Simulation summary

* Ru2Si on H-terminated diamond(110): DFT (r2SCAN) interfacial energy γ 0.84 J/m²
* TaSi2 on Si(001), with segregated S: DFT (r2SCAN) interfacial energy γ 1.38 J/m²
* TaRu on top of Si(110): DFT (r2SCAN) interfacial energy γ -0.02 J/m²
* Ba on top of CdTe(001): DFT (r2SCAN) interfacial energy γ -3.79 J/m²
* NiGe on top of InGaP2(110): DFT (r2SCAN) interfacial energy γ 1.05 J/m²
* CaSn3 on top of 3C-SiC(100): DFT (r2SCAN) interfacial energy γ 1.65 J/m²
* ZrNi3 on top of Si(110): DFT (r2SCAN) interfacial energy γ -0.44 J/m²